First-principles data

r2SCAN with HSE06 band edges run on strontium scandate (SrSc₂O₄) (Pnma), Zr_Sc defect, Wyckoff position 4c at (0.08, 0.25, 0.89), growth conditions giving the defect its lowest formation energy (remark: further charges may be stable) finished: formation energy (EF = Eg/2) = -1.42 eV
r2SCAN with HSE06 band edges run on ZnAlAsSe (R3m), Li on Zn's site, in the growth that favours it most (remark: further charges may be stable) finished: formation energy (EF = Eg/2) = 0.34 eV